We ran r²SCAN on orthorhombic B4LaRu [#55] and found that its net magnetisation is 0.00 μB per formula unit.
When MnInGaO4 [R3m] is calculated with r²SCAN (remark: not the ground state), the net magnetisation is 4.96 μB per formula unit.
When MgZn2S3 [Imm2] is calculated with r²SCAN, the net magnetisation is 0.00 μB per formula unit.
When ZrFe6Ge6 [P6/mmm] is calculated with PBE (remark: other calculations of this phase find no net moment), the net magnetisation is 11.24 μB per formula unit.
We ran r²SCAN on tetragonal GaO3Sc [#119] and found that its net magnetisation is 0.00 μB per formula unit.
When rock-salt ScAs [Fm-3m] is calculated with PBEsol, the net magnetisation is 0.00 μB per formula unit.
We ran optB86b-vdW on CO2-III and found that its net magnetisation is 0.00 μB per formula unit.
We ran r²SCAN on Sr2CuO2(OH)2 [C2/m] and found that its net magnetisation is 0.00 μB per formula unit.
When BaCr2O3I [P21/m] is calculated with r²SCAN+rVV10, the net magnetisation is 0.35 μB per formula unit.
We ran TASK on monoclinic Ag2Cr2S6Sn [#12] (remark: other calculations of this phase find no net moment) and found that its net magnetisation is 6.00 μB per formula unit.
When CrPd2Ag [P4/mmm] is calculated with r²SCAN, the net magnetisation is 0.00 μB per formula unit.
When Ag4SnSe4 [Cmcm] is calculated with r²SCAN+rVV10, the net magnetisation is 0.00 μB per formula unit.
When Hg4Cd30Te [P3] is calculated with r²SCAN+rVV10, the net magnetisation is 0.00 μB per formula unit.
We ran HSE06 on tetragonal Ag2Ge2U [#139] (remark: other calculations of this phase find no net moment) and found that its net magnetisation is 2.96 μB per formula unit.
When KLi2P [R-3m] is calculated with r²SCAN+rVV10, the net magnetisation is 0.00 μB per formula unit.
When orthorhombic Cu2Fe3Pt3 [#65] is calculated with PBEsol (remark: another spin order may be lower), the net magnetisation is 10.10 μB per formula unit.
We ran r²SCAN on Rb3Au2Br [I4/mmm] and found that its net magnetisation is 0.00 μB per formula unit.
When orthorhombic Li6SiTi [#59] is calculated with r²SCAN (remark: the magnetic order is undecided), the net magnetisation is 0.2 μB per formula unit.
We ran HSE06 on tetragonal Ag16Ge8Mg7PbSe32 [#81] and found that its net magnetisation is 0.00 μB per formula unit.
We ran r²SCAN on cubic InMgNi [#216] and found that its net magnetisation is 0.00 μB per formula unit.
We ran WC on trigonal Fe5Pb [#164] (remark: another spin order may be lower) and found that its net magnetisation is 11.99 μB per formula unit.
When orthorhombic Cs2S4SiZn [#44] is calculated with HSE06, the net magnetisation is 0.00 μB per formula unit.
We ran r²SCAN+rVV10 on hexagonal Br5Fr3Sn [#193] and found that its net magnetisation is 0.00 μB per formula unit.
We ran r²SCAN on RhPtAs4 [P21/c] and found that its net magnetisation is 0.00 μB per formula unit.
When cubic CsRb2 [#227] is calculated with r²SCAN, the net magnetisation is 0.00 μB per formula unit.
We ran r²SCAN on rhombohedral IrNa3O8Y3 [#166] and found that its net magnetisation is 0.00 μB per formula unit.
We ran rev-vdW-DF2 on cubic AgCoP [#216] (remark: another spin order may be lower) and found that its net magnetisation is 0.69 μB per formula unit.
When LiPbP [P63/mmc] is calculated with r²SCAN+rVV10, the net magnetisation is 0.00 μB per formula unit.
When triclinic Fe5O10Sr2 [#1] is calculated with r²SCAN, the net magnetisation is 4.99 μB per formula unit.
When KRhF6 [R-3] is calculated with PBEsol (remark: other calculations of this phase find no net moment), the net magnetisation is 2.0 μB per formula unit.
We ran r²SCAN+rVV10 on SnSe [Cmc21] and found that its net magnetisation is 0.00 μB per formula unit.
When SrSbO2I [Cmcm] is calculated with HSE06, the net magnetisation is 0.00 μB per formula unit.